compound	theory	unit-cell volume (Z = 4) [Å³]
half-Heusler TiPtGe	r2SCAN+rVV10	208.6